DFT results

| Compound | Symmetry | Case | Functional | Remark | Result |
|---|---|---|---|---|---|
| FePb3Zr5 | No. 193 | - | r²SCAN | - | net magnetization 0.062 T; spin polarisation at the Fermi level 1 % |
| Co2Ge2Sr | No. 139 | - | r²SCAN | - | maximum atomic magnetic moment μ_max 1.34 Bohr magnetons; net magnetization 0.00 T; abs((N_↑ − N_↓)/(N_↑ + N_↓)) at EF 0.00 %; energy of the lowest non-ferromagnetic order relative to the ferromagnetic state -31 meV per magnetic atom |
| F6HgPdRb2 | No. 225 | - | r²SCAN | - | dNN(Pd–F) 2.15 Å; dNN(Hg–F) 2.27 Å; dNN(Rb–F) 3.13 Å |
| olivine-type GeNaO4Y(101) surface | - | half a layer of Na termination above 3 O, from the bulk band edges | r²SCAN | - | E_vac − E_CBM 1.06 eV |
| CrO6Pu | No. 5 | - | r2SCAN+rVV10 | - | conduction-band mass along the layers 10 m0; m*_DOS (electrons) 14 m0; NC (300 K) 1.4e+21 cm^-3; spacing of the two lowest conduction bands in the spin channel of the CBM 0.60 eV; absolute energy difference between the majority- and minority-spin conduction band edges 0.36 eV; mh 16 m0 |
| amorphous Si70Sc24Ti6 oxynitride with 37% N | - | - | a learned potential | - | ρ_mass 2.931 g cm⁻³; atom density 79.341 atoms/nm³; average coordination number of the cations 4.439 |
| PtSiY2 | - | (001)-cut slab, about 7 Å thick (on the ordered crystal's own axes), with La for the outermost Y | r²SCAN | - | average DOS within approximately ±0.2 eV of the Fermi level 0.281 states/eV per atom |
| Ir2NiO9Sr3 | No. 164 | - | r2SCAN+U | - | volume dependence of the magnetic moment, ∂ln m/∂ln V 0.02; hydrostatic bulk modulus 167 GPa |
| BaO6WZr | No. 163 | - | r²SCAN | - | wavenumber ν̃ of the most intense IR line 416 cm^-1; integrated IR intensity (strongest peak) 4021 km/mol; combined IR intensity of all vibrational modes 9973 km/mol; maximum polar-mode LO frequency ωLO 717 cm^-1 |
| Fe3MnNi3Pt | No. 99 | - | r²SCAN | - | average DOS within approximately ±0.2 eV of the Fermi level 0.676 states/eV per atom; spin polarisation near the Fermi level -58.95 %; max. atomic spin moment ms 3.700 Bohr magnetons |
| Ni5Pt2Sb | Fmmm | - | r²SCAN | - | maximum ρλ over the transport axes 10.5 ×10⁻¹⁶ Ω m²; charge-current spin polarization Pj 53 % |
| Ti4Ta2C3Sb3 | C2/c | - | r²SCAN | - | dNN(Ta–C) 2.16 Å; dNN(Ti–C) 2.16 Å; dNN(Ti–Sb) 2.85 Å |
| N2TiW | No. 123 | - | r²SCAN | - | ratio of the two largest principal plasma energies (smaller/larger) 1; α_sol (flat surface) 13 %; T_vis (daylight, 10 nm thick film) 35 %; −ε′/ε″ (633 nm) 3.38; reflectivity at 633 nm 90 %; reflectance contrast between polarisations at 633 nm 2 points |
| Sr2ZnPN | P21/m | at 600 K | r²SCAN | - | phonon thermal conductivity 2.2 W/m-K; lattice contribution to thermal conductivity in the isotopically pure limit 2.2 W/m-K; κ_lat (grain size 100 nm) 1.7 W/m-K; lattice heat diffusivity 1.2 mm²/s; isochoric heat capacity per unit volume 1.86 MJ/(m³ K); heat-capacity-weighted relative anharmonic linewidth (% of phonon frequency) 3.8 |
| Ra2SmBiO6 | Fm-3m | - | r²SCAN | 4f levels left out | energy above hull (E_hull) 0.0 meV/atom; mass per unit volume 8.90 g cm⁻³; formation energy per atom including spin-orbit coupling -2.525 eV/atom |
| AgAlSiSe4 | I-4 | - | r2SCAN and r2SCAN+rVV10 | - | maximum polar-mode LO frequency ωLO 447 cm^-1 |
| CoFePt2 | No. 123 | - | r²SCAN | - | C11 290 GPa; C12 207 GPa; C13 170 GPa; C33 331 GPa; C44 117 GPa; C66 180 GPa |
| Cd0.5Mg0.5Se/InP on InP(110) | - | - | HSE06+SOC | this method failed a lab check: barrier for electrons | CBO (InP relative to Cd0.5Mg0.5Se) -0.177 eV |
| C8H20Cl4N2Pb | No. 14 | S dopant on a Cl site (S_{Cl}), site 4e at 0.04 0.69 0.22 | r2SCAN+rVV10 with HSE06 band edges | further charges may be stable; By its imaginary polar vibration the perfect crystal would distort at 0 K, and these numbers are for the undistorted form | ZPL energy for electron capture by the 0 charge state 2.18 eV; Franck-Condon shift dFC for capture of an electron by a center of charge 0 0.88 eV; average phonon energy for electron capture in charge state 0 64 meV; classical energy barrier to non-radiative electron capture by the defect in charge state 0 0.48 eV; luminescence band maximum for radiative capture of an electron by the defect with charge 0 1.30 eV; 300 K emission peak width (FWHM) for capture of a CBM electron by the 0 charge state 0.61 eV |
| BaCa2LaRu | No. 123 | - | r²SCAN | - | imaginary part of the dielectric constant due to interband transitions at 3 eV 6.4; imaginary part of the dielectric constant due to interband transitions at 5 eV 3.0 |
| As3BiPd4(010) surface | No. 44 | 12.0 Å film | r2SCAN+SOC | doubtful: it includes the strain energy of another functional's geometry | specific surface energy 1.05 J/m² |
| ordered W0.75Mo0.25S2 | No. 187 | at 300 K | r2SCAN+rVV10 | - | wavenumber below which vibrational modes carry 50% of the heat current 109 cm^-1; wavenumber below which vibrational modes carry 90% of the heat current 149 cm^-1 |
| CuZnAs | Cmc21 | S substituting for As, 1 in 8 | r2SCAN+D3(BJ)-ATM | - | average DOS within approximately ±0.4 eV of the Fermi level 0.156 states/eV per atom |
| Zn2TeSe | Cm | Te on Zn's site, site 2a at 0.24 0 0.75 | r2SCAN+rVV10 with HSE06 band edges | - | number of unpaired electrons in the +2 charge state 0.00; number of unpaired electrons in the +1 charge state 1; number of unpaired electrons in the 0 charge state 0.00; number of unpaired electrons in the -1 charge state 1; number of unpaired electrons in the -2 charge state 0.00 |